Q: What does DFT (PBEsol) give for orthorhombic W2IrCo5 in No. 38?
A: The unit cell volume (Z = 2) is 189.1 Å³ and the volume per atom is 11.82 Å³.

Task: estimate the r2SCAN meta-GGA result for hexagonal Zn3S2Te in No. 186.
Answer: unit cell volume (Z = 2) 269.0 Å³ and volume per atom 22.42 Å³